Calculated properties

Compound; Space group; Functional; Remark; Result
triclinic K₂Sb₂TeS₃; P1; r2SCAN+rVV10; -; "volume of the unit cell 253.3 Å³; number of atoms in the cell 8; volume per atom 31.66 Å³"
monoclinic Zn₃CdS₂Se₂; Pm; PET-MAD-S 1.6 (machine-learned potential); -; "volume of the unit cell 180.2 Å³; number of atoms in the cell 8; volume per atom 22.52 Å³"
monoclinic In₂Cu₆Au; C2/m; HSE; -; "volume of the unit cell (Z = 2) 265.0 Å³; volume per atom 14.72 Å³"
hexagonal Ti₅Si₃; -; LDA; -; "volume of the unit cell 235.1 Å³; number of atoms in the cell 16"
tetragonal RhCoMn₂Li₂Sb₂; P4̄m2; r²SCAN; -; "volume of the unit cell 116.3 Å³; number of atoms in the cell 8; volume per atom 14.54 Å³"
monoclinic Au₃YP₂; C2/m; r²SCAN; -; "volume of the unit cell 250.0 Å³; number of atoms in the cell 12"
tetragonal CoFe₅Mn₂; I4mm; r²SCAN; doubtful; volume of the unit cell (Z = 2) 196.8 Å³
tetragonal Ag₂KSbS₄; I4̄2m; r2SCANh; -; "volume of the unit cell 406.4 Å³; number of formula units Z 2; volume per atom 25.40 Å³"
orthorhombic In₄AsSb₃; Pmm2; HSE; -; "volume of the unit cell 265.5 Å³; number of formula units Z 1"
In2Se3; Fddd; r2SCAN+rVV10; -; "volume of the unit cell 2077 Å³; number of atoms in the cell 80"
triclinic BaPdI₄O₁₂; P1; r2SCAN+rVV10; -; "volume of the unit cell 288.0 Å³; number of formula units Z 1"
monoclinic HfBaP₂; C2/m; PET-OMat-S (machine-learned potential); -; volume of the unit cell (Z = 2) 197.8 Å³
hexagonal MoVN₂; P6̄m2; GGA-PBE; -; volume of the unit cell (4 atoms) 37.75 Å³
orthorhombic Fe₆B₂Sn₅; Amm2; GGA-PBE; -; "volume of the unit cell 385.1 Å³; number of formula units Z 2"
tetragonal SnHgAg₂Te₄; I4̄2m; r2SCAN50; -; "volume of the unit cell (16 atoms) 530.9 Å³; volume per atom 33.18 Å³"
As4Te3S3; Cm; rev-vdW-DF2; -; "volume of the unit cell (20 atoms) 500.5 Å³; volume per atom 25.02 Å³"
rhombohedral PdBaH₂; R3̄m; vdW-DF-cx; -; "volume of the unit cell (hexagonal axes) 229.1 Å³; number of atoms in the cell 12"
rhombohedral TlLi₂AsBr₆; R3̄; r2SCAN+SOC; -; volume of the unit cell (hexagonal axes, Z = 3) 928.7 Å³
rhombohedral SnGe₄; R3m; GGA-PBE; -; "volume of the unit cell (hexagonal axes) 790.4 Å³; number of formula units Z 6"
monoclinic InSbS₃; C2/m; r2SCAN+D3(BJ)-ATM; -; "volume of the unit cell 490.2 Å³; number of atoms in the cell 20"
monoclinic Zn₂CdMgSe₃S; Cm; GGA-PBEsol; -; "volume of the unit cell 380.9 Å³; number of atoms in the cell 16"
Sc2Ge2O7; Fd-3m; GGA-PBEsol; -; "volume of the unit cell 888.8 Å³; number of atoms in the cell 88; volume per atom 10.10 Å³"
monoclinic AgAuRb₂S₂; C2/m; GGA-PBEsol; -; volume of the unit cell (Z = 2) 396.8 Å³
orthorhombic PdNaK; Pnma; r²SCAN; -; "volume of the unit cell 345.4 Å³; number of formula units Z 4"